Calculated properties

We ran r2SCAN on YZnON (P3m1) and found that its volume of the unit cell is 53.44 Å³, its number of formula units Z is 1 and its volume per atom is 13.36 Å³.
We ran PBEsol on AlGa3P4 (Amm2) and found that its conventional cell volume (16 atoms) is 340.9 Å³.
We ran SevenNet-l3i5 (machine-learned potential) on SrMg5 (P6/mmm) and found that its unit cell volume (Z = 1) is 167.8 Å³ and its volume per atom is 27.97 Å³.
We ran HSE06 on RhGaS (Pmn2_1) and found that its volume of the conventional unit cell is 96.39 Å³ and its number of formula units Z is 2.